Q: What does TM give for trigonal Pt5SSe4Te5 (space group P3m1) (+1% (0001) biaxial strain)?
A: The D(E) averaged from about 0.4 eV below to about 0.4 eV above EF is 0.363 states/eV per atom.

Q: What does r2SCAN+D3(BJ) give for Cl substituting for S (site 2 of 5) in monoclinic Nb2W2S5Te3 (space group Cm) (1 of 10 replaced) (remark: doubtful: the cells may differ in a second way, such as a distortion that only some of them made, so their differences needn't come from the stated change)?
A: The D(E) averaged from about 0.4 eV below to about 0.4 eV above EF is 0.334 states/eV per atom.

Task: estimate the DFT (LDA) result for Y4CoNi3Ga8 (space group Cm).
Answer: D(E) averaged from about 0.4 eV below to about 0.4 eV above EF 0.531 states/eV per atom

Q: What does HSE12s give for a neutral vacant Ge site (site 2 of 7) in rhombohedral Sn5Si2Ge7 (space group R3m) (calculated in a cell of 42 atoms) (remark: doubtful: a label or description may not fit the structure that was computed)?
A: The D(E) averaged from about 0.4 eV below to about 0.4 eV above EF is 0.166 states/eV per atom.

Q: What does DFT-PBEsol give for monoclinic BaAg2IrF8 (space group P2/m)?
A: The D(E) averaged from about 0.4 eV below to about 0.4 eV above EF is 0.501 states/eV per atom, the spin polarisation near the Fermi level is -33.03 % and the maximum spin magnetic moment on a single atom is 0.573 Bohr magnetons.

Q: What does hybrid DFT (HSE06) give for cubic Mn2CoSn (space group F-43m)?
A: The D(E) averaged from about 0.4 eV below to about 0.4 eV above EF is 0.127 states/eV per atom, the spin polarisation near the Fermi level is 81.83 % and the maximum spin magnetic moment on a single atom is 3.917 Bohr magnetons.

Task: estimate the DFT (r2SCAN) result for tetragonal PtNi3 (space group I4/mmm) (ferromagnetic (100) planes stacked antiferromagnetically).
Answer: D(E) averaged from about 0.4 eV below to about 0.4 eV above EF 1.590 states/eV per atom, maximum spin magnetic moment on a single atom 0.599 Bohr magnetons and energy with respect to the ferromagnetically initialized state 86.86 meV per Ni atom

Q: What does DFT (r2SCAN) give for orthorhombic HfMnIr2 (space group Pmmm)?
A: The D(E) averaged from about 0.4 eV below to about 0.4 eV above EF is 0.323 states/eV per atom and the maximum spin magnetic moment on a single atom is 3.968 Bohr magnetons.

Q: What does hybrid DFT (HSE06) give for Cd substituting for In (site 1 of 2) in tetragonal Pd12CuIn3 (space group P4/mmm) (1 of 6 replaced)?
A: The D(E) averaged from about 0.4 eV below to about 0.4 eV above EF is 0.522 states/eV per atom.

Q: What does HSE03 give for Ti6SnPb (space group P-3) (3 + 3 superlattice)?
A: The D(E) averaged from about 0.4 eV below to about 0.4 eV above EF is 1.105 states/eV per atom.

Task: estimate the hybrid DFT (HSE06) result for a neutral vacant Rh site in rhombohedral Sr3Rh2Cu (space group R-3c) (calculated in a cell of 24 atoms).
Answer: D(E) averaged from about 0.4 eV below to about 0.4 eV above EF 0.372 states/eV per atom

Task: estimate the DFT-PBEsol result for As substituting for Ge in tetragonal YFe2Ge2 (space group I4/mmm) (25% As substitution).
Answer: D(E) averaged from about 0.4 eV below to about 0.4 eV above EF 0.915 states/eV per atom, net spin magnetisation per cell 0.000 Bohr magnetons, maximum spin magnetic moment on a single atom 0.000 Bohr magnetons and spin polarisation near the Fermi level -3.57 %

Task: estimate the DFT (LDA) result for Fe substituting for Pd (site 1 of 5) in tetragonal NbPd14Ag (space group P4/mmm) (1 of 28 replaced).
Answer: D(E) averaged from about 0.4 eV below to about 0.4 eV above EF 1.060 states/eV per atom, spin polarisation near the Fermi level -5.45 %, net spin magnetisation per cell 4.43 Bohr magnetons and maximum spin magnetic moment on a single atom 3.196 Bohr magnetons

Q: What does r2SCAN+rVV10 give for Hf3ZrN3 (space group R3m)?
A: The D(E) averaged from about 0.4 eV below to about 0.4 eV above EF is 0.419 states/eV per atom.

Task: estimate the HISS result for Au3In2Sb (space group Cmcm).
Answer: D(E) averaged from about 0.4 eV below to about 0.4 eV above EF 0.294 states/eV per atom

Q: What does DFT-PBEsol give for N substituting for O (next to 1 Fe and 1 Mn) in tetragonal Sr3MnFeO7 (space group I4mm) (1 of 28 replaced)?
A: The D(E) averaged from about 0.4 eV below to about 0.4 eV above EF is 0.220 states/eV per atom, the spin polarisation near the Fermi level is 9.58 % and the maximum spin magnetic moment on a single atom is 2.750 Bohr magnetons.